Q: What does DFT (r2SCAN) give for Cs6 F12 Ru1 (R$\bar{3}$)?
A: The site moments (Ru) is 1.64 μB.

Task: estimate the r2SCAN+U result for Ra$_{3}$Fe$_{2}$CmO$_{9}$ (P$\bar{3}$m1).
Answer: net moment 0.00 μB per formula unit

Task: estimate the r2SCAN with HSE06 band edges result for a Ba antisite on the Au site in Ag1 Au1 Ba4 O6 (Cmcm) (remark: further charges may be stable).
Answer: transition level above valence band (0/-1) 1.09 eV and transition level below conduction band (0/-1) 1.97 eV

Task: estimate the r2SCAN0 result for Ga1 Li2 Te4 Tl1 (I$\bar{4}$) (uniaxially strained by +2% along [001]).
Answer: calculated smallest direct gap 2.482 eV

Q: What does hybrid DFT (HSE06) give for a (110) slab of yttrium ruthenate pyrochlore (outermost layer a half layer of YRu, subsurface 2 O, from the bulk band edges)?
A: The surface ionization energy is 5.32 eV.

Q: What does r2SCAN+rVV10 give for KCeBr4 (C2/m)?
A: The magnetisation is 0.053 T.

Task: estimate the r2SCAN+rVV10 result for GeCPH$_{6}$Cl$_{3}$ (P1).
Answer: electron effective mass 0.76 m_e

Task: estimate the r2SCAN+rVV10 result for Cl7 K3 Pa1 (Cm).
Answer: magnetisation 0.034 T